Bi$_{2}$CaMg$_{4}$Sn in Amm2, #38; hybrid DFT (HSE06); cell volume 464.3 Å³; number of atoms in the cell 16
CGe$_{3}$Si$_{2}$ in P3m1, #156; DFT (LDA); volume of the conventional unit cell (6 atoms) 107.7 Å³
AsPdS in P2$_{1}$3, #198; DFT (r2SCAN); cell volume V 215.2 Å³; number of formula units Z 4
Bi4O7 in P-1; r2SCAN+D3(BJ)-ATM; volume of the unit cell (Z = 2) 339.8 Å³